Simulation summary

r2SCAN+rVV10 run on Tl4GeSiSe6 (P1) finished: mean atoms-in-molecules (AIM) basin volume for Tl = 31.0 Å³, mean atoms-in-molecules (AIM) basin volume for Ge = 15.2 Å³, mean atoms-in-molecules (AIM) basin volume for Si = 8.3 Å³, mean atoms-in-molecules (AIM) basin volume for Se = 32.9 Å³
r2SCAN run on MoRuP (P-62m) finished: occupation n_4d per Mo atom = 5.3, centroid of the occupied Mo 4d PDOS (EF = 0) = -2.69 eV, occupation n_4d per Ru atom = 7.2, centroid of the occupied Ru 4d PDOS (EF = 0) = -3.18 eV, occupation n_3p per P atom = 3.4, centroid of the occupied P 3p PDOS (EF = 0) = -5.50 eV
r2SCAN + spin-orbit coupling run on cubic CaF2, p-type carriers finished: Seebeck coefficient at 600 K and a carrier concentration of 1e+18 cm⁻³ = 852 μV K⁻¹, Seebeck coefficient at 600 K and a carrier concentration of 1e+19 cm⁻³ = 654 μV K⁻¹, Seebeck coefficient at 600 K and a carrier concentration of 1e+20 cm⁻³ = 456 μV K⁻¹, Seebeck coefficient at 600 K and a carrier concentration of 1e+21 cm⁻³ = 263 μV K⁻¹
r2SCAN run on NbFeSi (P21/m) finished: D(EF) = 0.54 per eV per atom
r2SCAN+rVV10 run on TaMo2Te4Se2 (R3m) finished: D(EF) = 0.24 per eV per atom
r2SCAN+rVV10 run on Pnma BaSi2O5(100)/P63mc PbI2(0001) [4H polytype] interface finished: interface separation energy = 0.21 J m-2, shortest film–substrate distance = 3.31 Å, interface dipole Δ = -0.19 eV
MACE-MPA-0 (machine-learned potential) run on Cs2RbP (Fm-3m) finished: E_f = -0.04 eV atom⁻¹
r2SCAN run on Nb10Ta (C2/m), at 15 GPa finished: computed band gap Eg = 0.00 eV
r2SCAN run on TlZr3S (Cmcm) finished: spectral reflectance R(λ) at 450 nm = 48 %, spectral reflectance R(λ) at 550 nm = 50 %, spectral reflectance R(λ) at 633 nm = 52 %, spectral reflectance R(λ) at 650 nm = 52 %
r2SCAN run on In5Pt (I4/mcm) finished: volume per atom = 23.1 A^3/atom
r2SCAN run on Tm2SrO4 (Pnma) finished: bulk modulus = 135 GPa
r2SCAN+U run on inverse weberite MnVF5·2H2O finished: G-modulus = 27.8 GPa, elastic modulus (E) = 71.8 GPa, Poisson coefficient = 0.29, D_calc = 2.86 g cm⁻³, bulk modulus = 53.2 GPa, universal anisotropy factor AU = 0.42
MACE-MPA-0 (machine-learned potential) run on NiCoSc2O6 (P21/c) finished: lowest zone-centre optic mode frequency (negative when imaginary) = 91.77 1/cm
r2SCAN run on IrSr2Si3 (Fmmm) finished: E_f = -0.65 eV atom⁻¹
PET-MAD-S 1.6 (machine-learned potential) run on Zn2CdBe2Te5 (I-4m2) finished: lowest zone-centre optic mode frequency (negative when imaginary) = 36.61 1/cm
r2SCAN run on PtSc3N (Cmcm) finished: E_f = -1.40 eV atom⁻¹
r2SCAN run on AlGa5As5Sb (Cm) finished: a-axis length = 7.033 Å, lattice parameter b = 12.20 Å, c-axis lattice parameter = 7.036 Å
r2SCAN + spin-orbit coupling run on MoN2 (P63/mmc), p-type carriers (remark: The undoped crystal's own electrons and holes change the coefficient by 10 μV/K or more up to 10¹⁸ per cm³ at 900 K, and the second set's often at heavier doping and lower temperature too. Those values hang on the gap, and on giving electrons and holes the same relaxation time. r2SCAN usually makes a gap too narrow. HSE06 gives these bands a gap of 1.50 eV) finished: Seebeck coefficient at 600 K and a carrier concentration of 1e+18 cm⁻³ = 594 μV K⁻¹, Seebeck coefficient at 600 K and a carrier concentration of 1e+19 cm⁻³ = 398 μV K⁻¹, Seebeck coefficient at 600 K and a carrier concentration of 1e+20 cm⁻³ = 216 μV K⁻¹, Seebeck coefficient at 600 K and a carrier concentration of 1e+21 cm⁻³ = 80 μV K⁻¹
PBEsol run on BiAs3Se6 (P21/m), bromine-on-selenium substitution (Br(Se)) (site 2 of 6), 1 in 24 (remark: doubtful) finished: ΔE_sub = -0.21 eV
r2SCAN+rVV10 run on InBa3P3 (Cmce) finished: Pugh's ratio B/G = 2.44, speed of sound (longitudinal) = 3.86 km s⁻¹, shear sound velocity = 1.99 km s⁻¹, vm = 2.22 km s⁻¹, T_Debye = 208 K, minimal lattice thermal conductivity (k_min) = 0.43 W/(m·K)
r2SCAN run on AgPd4O8 (C2/m), sulfur-on-oxygen substitution (S(O)) (site 2 of 3), 1 in 16 finished: ΔE_sub = 0.28 eV
r2SCAN with HSE06 band edges run on BaY2O4 (Pnma), Zr on Y's site, site 4c at 0.08 0.25 0.89, in the growth that favours it most (remark: further charges may be stable) finished: formation energy with the Fermi level at midgap = -1.11 eV
r2SCAN run on Ti2Si (P-62m), (10-10) slab, 17.7 Å film finished: specific surface energy = 2.47 J m-2
HSE06 run on VMgAgO4 (Pnma), hydrogen in an interstitial position (H(i)) finished: (+/0) level relative to the valence band maximum = 2.37 eV, (+/0) level's depth below the conduction band minimum = 1.45 eV